Calculated properties

BAs, doped with 10^18.25 cm⁻³ Be, grown at 900 °C with anion share 1
functional: VASP (PBEsol with hybrid band edges)
remark: an upper limit
decimal logarithm of the compensation charge density in cm⁻³: 12

GaSe with Cu impurities at 10^17.55 cm⁻³, grown at 800 °C under conditions corresponding to 1 on a scale from anion-poor (0) to anion-rich (1)
functional: VASP (PBEsol)
decimal logarithm of the compensation charge density in cm⁻³: 16.45
μ − μ_sat: -0.0186 eV